r2SCAN+rVV10 run on Sc9K2Te12 (space group #162) finished: shear modulus μ = 22 GPa, Young modulus = 55 GPa